DFT results

formula & symmetry & theory & cell volume (20 atoms) [Å³] \\
\hline
PbZrMo2S6 & P63/m & r2SCAN & 437.4 \\